Simulation summary

When CoPd2Pt (space group P4mm) is calculated with r2SCAN meta-GGA, the log moment slope with log volume is -0.13 and the hydrostatic bulk modulus is 195 GPa.
When AgBC4N4 (space group P-43m) (at 3 GPa) is calculated with HSE06 hybrid DFT, the mean electron effective mass is 2.52 electron masses.